crystal & space group & functional & volume of the conventional unit cell [Å³] & number of formula units Z \\
\hline
CdZnSSe & P3m1, No. 156 & Stillinger-Weber (force field) & 94.40 & 1 \\